First-principles data

Formula & Space group & Method & Remark & Result \\
\hline
SrCaMgAsP & Cmc2$_1$ & HSE06 + spin-orbit coupling & - & undoped electrical conductivity over relaxation time along the a axis at 900 K 0.00020 ×10¹⁸ per Ω m s; b-axis electrical conductivity per relaxation time σ/τ of the undoped material at 900 K 4.2e-05 ×10¹⁸ per Ω m s; intrinsic c-axis conductivity per unit relaxation time (σ$_c$/τ) at T = 900 K 0.00010 ×10¹⁸ per Ω m s \\
ScNiSi$_3$ & Cmmm & r2SCAN + spin-orbit coupling & The undoped crystal's own electrons and holes change the coefficient by 10 μV/K or more up to 10²¹ per cm³ at 300 K, up to 10²¹ at 600 K and up to 10²¹ at 900 K, and the second set's often at heavier doping and lower temperature too. Those values hang on the overlap, and on giving electrons and holes the same relaxation time & undoped electrical conductivity over relaxation time along the a axis at 300 K 470 ×10¹⁸ per Ω m s; undoped electrical conductivity over relaxation time along the a axis at 600 K 470 ×10¹⁸ per Ω m s; undoped electrical conductivity over relaxation time along the a axis at 900 K 470 ×10¹⁸ per Ω m s; b-axis electrical conductivity per relaxation time σ/τ of the undoped material at 300 K 140 ×10¹⁸ per Ω m s; b-axis electrical conductivity per relaxation time σ/τ of the undoped material at 600 K 130 ×10¹⁸ per Ω m s; b-axis electrical conductivity per relaxation time σ/τ of the undoped material at 900 K 130 ×10¹⁸ per Ω m s \\
Ag$_9$GaS$_6$ & P1 & HSE06 + spin-orbit coupling & - & intrinsic conductivity normalised by the relaxation time τ at 600 K 0.0011 ×10¹⁸ per Ω m s; intrinsic conductivity normalised by the relaxation time τ at 900 K 0.035 ×10¹⁸ per Ω m s \\
ordered Hg$_{0.5}$Cd$_{0.5}$Se & Pmn2$_1$ & HSE06 + spin-orbit coupling & - & intrinsic conductivity normalised by the relaxation time τ at 300 K 2e-05 ×10¹⁸ per Ω m s; intrinsic conductivity normalised by the relaxation time τ at 600 K 0.014 ×10¹⁸ per Ω m s; intrinsic conductivity normalised by the relaxation time τ at 900 K 0.16 ×10¹⁸ per Ω m s \\
α-TiNBr & Pmmn & HSE06 + spin-orbit coupling & - & intrinsic conductivity normalised by the relaxation time τ at 900 K 0.00043 ×10¹⁸ per Ω m s \\
BaAg2SnSe4 & I222 & r2SCAN + spin-orbit coupling & The undoped crystal's own electrons and holes change the coefficient by 10 μV/K or more up to 10¹⁸ per cm³ at 600 K and up to 10¹⁹ at 900 K, and the second set's often at heavier doping and lower temperature too. Those values hang on the gap, and on giving electrons and holes the same relaxation time. r2SCAN usually makes a gap too narrow. HSE06 gives these bands a gap of 0.88 eV & intrinsic conductivity normalised by the relaxation time τ at 300 K 0.00023 ×10¹⁸ per Ω m s; intrinsic conductivity normalised by the relaxation time τ at 600 K 0.040 ×10¹⁸ per Ω m s; intrinsic conductivity normalised by the relaxation time τ at 900 K 0.28 ×10¹⁸ per Ω m s \\
MoSi2-type OsAl$_2$ & - & r2SCAN + spin-orbit coupling & The undoped crystal's own electrons and holes change the coefficient by 10 μV/K or more up to 10¹⁸ per cm³ at 600 K and up to 10¹⁹ at 900 K, and the second set's often at heavier doping and lower temperature too. Those values hang on the gap, and on giving electrons and holes the same relaxation time. HSE06 gives these bands a gap of 1.05 eV & intrinsic conductivity normalised by the relaxation time τ at 300 K 0.00019 ×10¹⁸ per Ω m s; intrinsic conductivity normalised by the relaxation time τ at 600 K 0.084 ×10¹⁸ per Ω m s; intrinsic conductivity normalised by the relaxation time τ at 900 K 0.86 ×10¹⁸ per Ω m s \\
La$_3$CuSiSe$_7$ & P6$_3$ & r2SCAN + spin-orbit coupling & - & intrinsic conductivity normalised by the relaxation time τ at 900 K 0.00015 ×10¹⁸ per Ω m s \\
NaCuO$_2$ & C2/m & r2SCAN + spin-orbit coupling & The undoped crystal's own electrons and holes change the coefficient by 10 μV/K or more up to 10¹⁸ per cm³ at 600 K and up to 10¹⁹ at 900 K, and the second set's often at heavier doping and lower temperature too. Those values, of which some even have their sign reversed, hang on the gap, and on giving electrons and holes the same relaxation time. r2SCAN usually makes a gap too narrow. HSE06 gives these bands a gap of 2.52 eV & largest principal value of the undoped σ/τ tensor at 600 K 0.0096 ×10¹⁸ per Ω m s; largest principal value of the undoped σ/τ tensor at 900 K 0.30 ×10¹⁸ per Ω m s; electrical conductivity divided by relaxation time (undoped, second-best conducting axis, 600 K) 0.0043 ×10¹⁸ per Ω m s; electrical conductivity divided by relaxation time (undoped, second-best conducting axis, 900 K) 0.12 ×10¹⁸ per Ω m s; undoped electrical conductivity over relaxation time along the third principal axis at 600 K 0.0014 ×10¹⁸ per Ω m s; undoped electrical conductivity over relaxation time along the third principal axis at 900 K 0.037 ×10¹⁸ per Ω m s \\
Bi$_2$ZnTiO$_6$ & Cm & r2SCAN + spin-orbit coupling & - & largest principal value of the undoped σ/τ tensor at 900 K 0.0013 ×10¹⁸ per Ω m s; electrical conductivity divided by relaxation time (undoped, second-best conducting axis, 900 K) 0.0011 ×10¹⁸ per Ω m s; undoped electrical conductivity over relaxation time along the third principal axis at 900 K 0.00069 ×10¹⁸ per Ω m s \\
BaCuBi & P6$_3$/mmc & r2SCAN + spin-orbit coupling & The undoped crystal's own electrons and holes change the coefficient by 10 μV/K or more up to 10²⁰ per cm³ at 300 K, up to 10²⁰ at 600 K and up to 10²⁰ at 900 K, and the second set's often at heavier doping and lower temperature too. Those values, of which some even have their sign reversed, hang on the overlap, and on giving electrons and holes the same relaxation time. r2SCAN can close a real gap & intrinsic conductivity normalised by the relaxation time τ at 300 K 13 ×10¹⁸ per Ω m s; intrinsic conductivity normalised by the relaxation time τ at 600 K 15 ×10¹⁸ per Ω m s; intrinsic conductivity normalised by the relaxation time τ at 900 K 19 ×10¹⁸ per Ω m s \\
Sr$_2$Bi$_2$O$_2$Te$_3$ & C2/m & r2SCAN + spin-orbit coupling & The undoped crystal's own electrons and holes change the coefficient by 10 μV/K or more up to 10¹⁹ per cm³ at 900 K, and the second set's often at heavier doping and lower temperature too. Those values hang on the gap, and on giving electrons and holes the same relaxation time. r2SCAN usually makes a gap too narrow. HSE06 gives these bands a gap of 0.84 eV & largest principal value of the undoped σ/τ tensor at 600 K 0.015 ×10¹⁸ per Ω m s; largest principal value of the undoped σ/τ tensor at 900 K 0.30 ×10¹⁸ per Ω m s; electrical conductivity divided by relaxation time (undoped, second-best conducting axis, 600 K) 0.012 ×10¹⁸ per Ω m s; electrical conductivity divided by relaxation time (undoped, second-best conducting axis, 900 K) 0.25 ×10¹⁸ per Ω m s; undoped electrical conductivity over relaxation time along the third principal axis at 600 K 0.0019 ×10¹⁸ per Ω m s \\
delafossite CuRhO2 & R-3m & r2SCAN + spin-orbit coupling & The undoped crystal's own electrons and holes change the coefficient by 10 μV/K or more up to 10¹⁹ per cm³ at 900 K, and the second set's often at heavier doping and lower temperature too. Those values, of which some even have their sign reversed, hang on the gap, and on giving electrons and holes the same relaxation time. r2SCAN usually makes a gap too narrow. HSE06 gives these bands a gap of 2.26 eV & intrinsic conductivity normalised by the relaxation time τ at 600 K 0.0020 ×10¹⁸ per Ω m s; intrinsic conductivity normalised by the relaxation time τ at 900 K 0.083 ×10¹⁸ per Ω m s \\
NaCu$_2$NbS$_4$ & Ama2 & r2SCAN + spin-orbit coupling & - & intrinsic conductivity normalised by the relaxation time τ at 900 K 8.4e-05 ×10¹⁸ per Ω m s \\
Ag$_2$ZnO$_4$ & I4$_1$/a & r2SCAN + spin-orbit coupling & The undoped crystal's own electrons and holes change the coefficient by 10 μV/K or more up to 10¹⁹ per cm³ at 900 K, and the second set's often at heavier doping and lower temperature too. Those values, of which some even have their sign reversed, hang on the gap, and on giving electrons and holes the same relaxation time. r2SCAN usually makes a gap too narrow. HSE06 gives these bands a gap of 2.18 eV & undoped electrical conductivity over relaxation time along the a axis at 600 K 0.0010 ×10¹⁸ per Ω m s; undoped electrical conductivity over relaxation time along the a axis at 900 K 0.042 ×10¹⁸ per Ω m s; intrinsic c-axis conductivity per unit relaxation time (σ$_c$/τ) at T = 600 K 0.00077 ×10¹⁸ per Ω m s; intrinsic c-axis conductivity per unit relaxation time (σ$_c$/τ) at T = 900 K 0.033 ×10¹⁸ per Ω m s \\
ZnGa$_2$Te$_4$ & P-42m & r2SCAN + spin-orbit coupling & The undoped crystal's own electrons and holes change the coefficient by 10 μV/K or more up to 10¹⁸ per cm³ at 900 K, and the second set's often at heavier doping and lower temperature too. Those values hang on the gap, and on giving electrons and holes the same relaxation time. r2SCAN usually makes a gap too narrow. HSE06 gives these bands a gap of 1.08 eV & intrinsic conductivity normalised by the relaxation time τ at 600 K 0.0028 ×10¹⁸ per Ω m s; intrinsic conductivity normalised by the relaxation time τ at 900 K 0.069 ×10¹⁸ per Ω m s \\